{"formula": "Cs3As5O9", "sg": "P31m", "xc": "r2SCAN + spin-orbit coupling", "r2SCAN band gap with spin-orbit coupling [eV]": 3.67}